Calculated properties

compound & symmetry & case & functional & remark & result \\
\hline
Nb3Au2 on CdS(10-10) & - & - & r2SCAN with HSE06 band edges & this method failed its lab check & n-type Schottky barrier height 0.10 eV; p-type Schottky barrier height 2.06 eV \\
intermetallic FePd4ZnGa2 & P4/mmm, #123 & - & r2SCAN meta-GGA & - & principal EFG component Vzz at the Fe site 1.08 ×10²¹ V/m²; EFG asymmetry (Fe) 0.00; principal EFG component Vzz at the Pd site -1.72 ×10²¹ V/m²; EFG asymmetry (Pd) 0.40; magnitude of the Pd quadrupole coupling constant 27.5 MHz; Pd NQR frequency ν_NQR (highest line) 8.01 MHz \\
BeCdSn2As4 (beryllium cadmium tin arsenide) & I-4, #82 & (121) facet, terminated by a half-occupied layer of As, with Sn beneath, from the bulk band edges & HSE06 hybrid DFT & - & surface EA 4.04 eV \\
Ti5RuPd4 & P4/mmm & - & r2SCAN meta-GGA & - & lightness (L*) 74; CIE 1976 a* coordinate -1; CIELAB b* 2; colour coordinate C* (CIELAB) 2 \\
SnSe2 (tin diselenide) & R-3m, #166 & (10-17) facet, Se-terminated, with Sn beneath & r2SCAN+rVV10 & - & isotropic surface stress f (tensile positive) 0.4 N/m \\
ordered W0.5Mo0.5Se2 & P-6m2, #187 & point defect N_Se, Wyckoff position 2h (1/3, 2/3, 0.13), at the chemical potential limit that most favours the defect & r2SCAN+rVV10 with HSE06 band edges & - & energy of formation for net charge 0 with the electron chemical potential at the VBM 1.43 eV; energy of formation for net charge -1 with the electron chemical potential at the VBM 1.86 eV \\
Pb2ZrO4 (lead zirconium oxide) & I4/mmm, #139 & - & DFT-LDA & - & enthalpy of formation -2.27 eV/atom \\
YScZr2As4 (yttrium scandium zirconium arsenide) & P2/m, #10 & - & r2SCAN meta-GGA & - & real permittivity ε′ at 633 nm 6.7; absorptive part ε2 of the complex permittivity for 633 nm light 8.9 \\
TaNb14In & P4/mmm & - & r2SCAN meta-GGA & metallic, and in good metals electrons carry most of the heat & bulk-to-shear modulus ratio 4.34; longitudinal acoustic velocity 4.95 km/s; transverse elastic wave velocity vt 2.08 km/s; average sound velocity 2.35 km/s; Debye characteristic temperature 266 K; minimum lattice thermal conductivity κ_min 0.73 W/(m K) \\
CaAl6(SO4)4(OH)12 & R-3m & - & r2SCAN+rVV10 & - & C11 199 GPa; C12 51.7 GPa; C13 35.3 GPa; C33 78.0 GPa; C44 47.3 GPa; C14 -0.4 GPa \\
a-Ge3Se7 & - & - & r2SCAN with HSE06's shift & a learned potential made the glass; this method failed a lab check: Tauc gap, between like materials & calculated Tauc bandgap Eg 1.705 eV \\
intermetallic TiPd & P4/mmm, #123 & - & r2SCAN meta-GGA & - & interband part of Im ε(ω) at a photon energy of 0.5 eV 56; interband part of Im ε(ω) at a photon energy of 0.75 eV 42; interband part of Im ε(ω) at a photon energy of 1 eV 32; interband part of Im ε(ω) at a photon energy of 1.25 eV 30; interband part of Im ε(ω) at a photon energy of 1.5 eV 23; interband part of Im ε(ω) at a photon energy of 2 eV 15 \\
CaPtSb & Pnma & (201) surface & r2SCAN+rVV10 & - & workfunction 3.49 eV \\
Y2Sc3Pd4Si6 (yttrium scandium palladium silicide) & Immm, #71 & - & r2SCAN meta-GGA & - & interband part of Im ε(ω) at a photon energy of 3 eV 14; interband part of Im ε(ω) at a photon energy of 5 eV 7.8 \\
Ca2IrZn6 & P-3m1 & - & r2SCAN meta-GGA & - & Ca 3d partial density of states at the Fermi level per eV per Ca atom 0.40; Ir 5d partial density of states at the Fermi level per eV per Ir atom 0.41; Zn 3d partial density of states at the Fermi level per eV per Zn atom 0.008 \\
intermetallic Ca2Au2Sn & Immm, #71 & - & r2SCAN meta-GGA & - & cell volume per atom 24.5 Å3/atom \\
Gd3AlTa12O36 (gadolinium aluminum tantalum oxide) & Cm, #8 & - & r2SCAN meta-GGA & - & bulk modulus K 132 GPa \\
Eu3AlVS7 (europium aluminum vanadium sulfide) & P63, #173 & - & r2SCAN meta-GGA & - & ρλ along the worst axis 127 ×10⁻¹⁶ Ω m²; spin polarization of the current 100 % \\
Fe2TiO5 & C2/c & - & r2SCAN+U & - & bulk modulus K 205 GPa \\
CaLu2O4 (calcium lutetium oxide) & Pnma, #62 & - & r2SCAN meta-GGA & - & max. phonon frequency 667 cm^-1; maximum longitudinal phonon frequency at the Gamma point 667 cm^-1; average phonon wavenumber 295 cm^-1; first-moment Debye temperature 565 K; largest phonon band gap 46 cm^-1; phonon zero-point energy EZP 54.8 meV per atom \\
RbNa2AlF6 & P21/c & - & r2SCAN meta-GGA & - & 4p orbital population per Rb atom (occupied states) 6.0; centre of gravity of the occupied Rb 4p states with respect to the top of the valence band -7.11 eV; 3p orbital population per Al atom (occupied states) 0.5; centre of gravity of the occupied Al 3p states with respect to the top of the valence band -2.61 eV; 2p orbital population per F atom (occupied states) 5.8; centre of gravity of the occupied F 2p states with respect to the top of the valence band -1.30 eV \\
zinc blende gallium phosphide & - & interstitial Mg (Mg_i) diffusion, doubly positive & HSE06 hybrid DFT & - & migration energy barrier for 3D percolation 1.05 eV \\
Sr2ZnBiP & P21/m & Fe on Zn's site, in the growth that favours it most & r2SCAN+rVV10 with HSE06 band edges & - & formation energy ΔEf with the Fermi level at the center of the bandgap 0.94 eV \\
K2Y2ZrS6 (potassium yttrium zirconium sulfide) & C2/m, #12 & - & r2SCAN+rVV10 & - & energy above hull (E_hull) 0.0 meV per atom; crystal binding energy relative to isolated atoms 5.27 eV/atom; D_calc 3.07 g/cm3 \\
WO2 (tungsten dioxide) & P42/mnm, #136 & - & r2SCAN+U & - & ρλ along the worst axis 226 ×10⁻¹⁶ Ω m²; spin polarization of the current 100 % \\
Ta2W2O11 (tantalum tungsten oxide) & R-3m, #166 & free carriers (electrons) & r2SCAN with spin–orbit coupling & - & largest ratio of power factor to scattering time at 600 K with a thermopower of at least 100 μV/K in magnitude 11 ×10¹⁰ W/(m K² s) \\
Y2CBr2 & R-3m, #166 & under +1.2% shear between [11-20] and [0001] & HSE06+D3 & - & lowest ω_opt(Γ) (< 0 if imaginary) 77.63 cm^-1 \\
HfTi2C3 & P-3m1 & - & optPBE-vdW & - & N(E) within ~0.4 eV of EF 0.151 states/eV per atom \\
intermetallic Hf4CuGa3 & Pmm2, #25 & - & r2SCAN meta-GGA & - & C_abs/V of a small sphere in water (400–700 nm) 20 μm²/μm³; C_abs/V of a small sphere in water (700–1350 nm) 6.7 μm²/μm³ \\
(010) Ta3O7F surface & Cmmm, #65 & O-terminated, with Ta beneath, from the bulk band edges & HSE06 hybrid DFT & - & valence band maximum below the vacuum level 7.01 eV \\
cubic perovskite cesium magnesium fluoride & - & - & r2SCAN meta-GGA & - & D_calc 4.82 g/cm3; energy above the lowest-energy combination of other phases 48 meV per atom; crystal binding energy relative to isolated atoms 4.46 eV/atom \\
intermetallic MgPtZn2 & Fm-3m, #225 & - & r2SCAN meta-GGA & - & total DOS at the Fermi energy calculated with SOC 0.27 per eV per atom; cohesion energy calculated with SO coupling 2.93 eV/atom \\